{"formula": "trigonal HgCd₂S₃", "sg": "No. 156", "case": "at the lattice parameters of HgZn₂S₃", "xc": "WC", "electron band mass [m₀]": 0.07}
{"formula": "tetragonal SnSiO₄", "sg": "No. 109", "xc": "GGA-PBEsol", "electron band mass [m₀]": 0.28}
{"formula": "B1 BaSe", "xc": "GGA-PBEsol", "electron band mass [m₀]": 0.38}
{"formula": "trigonal BeZn₂S₃", "sg": "No. 156", "xc": "GGA-PBEsol", "electron band mass [m₀]": 0.21}
{"formula": "GaAlO3", "sg": "R3m", "case": "-1% biaxial strain in the (0001) plane", "xc": "LDA", "remark": "doubtful: it relaxed to a cell whose proportions differ from the given one's by over 8%", "electron band mass [m₀]": 0.33}
{"formula": "hexagonal BN", "sg": "No. 187", "case": "biaxial ε∥ = -4.5%, (0001) plane", "xc": "r²SCAN", "electron band mass [m₀]": 0.69}
{"formula": "GaAlSb2", "sg": "P-4m2", "case": "+2.4% biaxial strain in the (001) plane", "xc": "rSCAN", "remark": "doubtful", "electron band mass [m₀]": 0.12}
{"formula": "tetragonal GaAlP₂", "sg": "No. 115", "case": "biaxial ε∥ = +3.6%, (110) plane", "xc": "GGA-PBE", "electron band mass [m₀]": 0.34}
{"formula": "rhombohedral GaBP₂", "sg": "No. 160", "xc": "r²SCAN+rVV10", "electron band mass [m₀]": 0.31}
{"formula": "rhombohedral Li₂GeTeO₆", "sg": "No. 146", "xc": "r²SCAN", "electron band mass [m₀]": 0.56}
{"formula": "Sr2ZnN2", "sg": "I4/mmm", "xc": "vdW-DF-C09", "electron band mass [m₀]": 0.33}
{"formula": "tetragonal RbTl₄Br₅", "sg": "No. 123", "xc": "r²SCAN+rVV10", "electron band mass [m₀]": 0.32}
{"formula": "half-Heusler ZrIrSb", "xc": "r²SCAN+rVV10", "electron band mass [m₀]": 0.44}
{"formula": "InSc3Al2N6", "sg": "P3m1", "xc": "GGA-PBEsol", "electron band mass [m₀]": 0.33}
{"formula": "KYO2", "sg": "R-3m", "xc": "r²SCAN", "electron band mass [m₀]": 0.69}
{"formula": "Cd2SSe", "sg": "P-4m2", "case": "-2.4% biaxial strain in the (001) plane", "xc": "revTPSS", "electron band mass [m₀]": 0.10}
{"formula": "zincblende BP", "sg": "No. 216", "xc": "r²SCAN+SOC", "electron band mass [m₀]": 0.30, "measured": "electron mass 0.67 m_e (zincblende, 300 K)"}
{"formula": "rock-salt CaS", "sg": "Fm-3m", "case": "-1.5% biaxial strain in the (001) plane", "xc": "LDA", "remark": "doubtful", "electron band mass [m₀]": 0.37}
{"formula": "ferroelectric NaNO₂", "case": "biaxial ε∥ = +0.5%, (010) plane", "xc": "r²SCAN", "electron band mass [m₀]": 2.66}
{"formula": "3C-SiC", "case": "biaxial ε∥ = +4.5%, (110) plane", "xc": "GGA-PBEsol", "electron band mass [m₀]": 0.30, "measured": "unstrained SiC (zincblende, F-43m): electron mass 0.31 m_e"}
{"formula": "LiF", "xc": "GLLB-SC", "electron band mass [m₀]": 0.90}
{"formula": "tetragonal Bi₂CdTa₂O₉", "sg": "No. 139", "xc": "r²SCAN", "electron band mass [m₀]": 0.44}
{"formula": "tetragonal Li₅Al₃Si₂P₂", "sg": "No. 137", "xc": "r²SCAN", "electron band mass [m₀]": 0.36}
{"formula": "rhombohedral MgZnO₂", "sg": "No. 166", "xc": "rSCAN", "electron band mass [m₀]": 0.30}
{"formula": "monoclinic InGa₃Al₂N₆", "sg": "No. 6", "case": "uniaxially strained by +2% along [010], zero transverse strain", "xc": "r²SCAN", "electron band mass [m₀]": 0.19}
{"formula": "rhombohedral ScY₂GaN₄", "sg": "No. 166", "xc": "LDA", "electron band mass [m₀]": 0.30}
{"formula": "cubic K₄Cl₃F", "sg": "No. 221", "xc": "GGA-PBE", "electron band mass [m₀]": 0.49}
{"formula": "rhombohedral BaCO₃", "sg": "No. 160", "case": "uniaxially strained by +4.5% along [0001], zero transverse strain", "xc": "PBE+D3(BJ)", "electron band mass [m₀]": 0.83}
{"formula": "trigonal HfSiC₂", "sg": "No. 156", "case": "under uniaxial strain of -2.4% in the [11̄00] direction", "xc": "GGA-PBEsol", "remark": "doubtful", "electron band mass [m₀]": 0.37}
{"formula": "cubic Ga₃BP₄", "sg": "No. 215", "xc": "r²SCAN+D3(BJ)", "electron band mass [m₀]": 0.27}
{"formula": "rhombohedral BiI3", "sg": "R-3", "xc": "PBE+D3(BJ)", "electron band mass [m₀]": 0.50}
{"formula": "chalcopyrite AgGaS₂", "sg": "No. 122", "xc": "r²SCAN", "electron band mass [m₀]": 0.19}